{"formula": "Cs2ZrI4Br2", "sg": "C2/m, No. 12", "xc": "r2SCAN+rVV10", "E_form [eV/atom]": -1.6}